Computed values

ZrHf2S3Se3 in Cm, nanosheet, thickness 1 layer; PBE+D3(BJ); cleavage energy 0.41 J m-2
GaInSSe in R3m, nanosheet, N = 3 layers; PBEsol+D3(BJ); cleavage energy 0.48 J m-2
ZnSn3O4 in Pmm2, nanosheet, N = 2 layers; r²SCAN+D3(BJ)-ATM; cleavage energy 0.37 J m-2
TeCrO6 in Pm, nanosheet, N = 2 layers; PBE+D3(BJ) (remark: doubtful); cleavage energy 0.33 J m-2
ZrTiSe3Te in Pm, sheet, 5 layers; r²SCAN+D3(BJ); cleavage energy 0.40 J m-2
BiSbTe3 in Cm, nanosheet, thickness 1 layer; PBE+D3(BJ); cleavage energy 0.46 J m-2
ZrHf3Se7Te in Cm, nanosheet, N = 2 layers; PBE+D3(BJ); cleavage energy 0.45 J m-2
bismuth telluride iodide (BiTeI) in P3m1, nanosheet, N = 3 layers; PBE+D3(BJ); cleavage energy 0.34 J m-2